| compound | symmetry | theory | result |
|---|---|---|---|
| PdAg | P6̄m2 | DFT (r2SCAN) | unit cell volume (2 atoms) 31.97 Å³ |
| FeGa₃O₆ | Cm | DFT (r2SCAN) | unit cell volume 215.0 Å³; number of formula units Z 2; volume per atom 10.75 Å³ |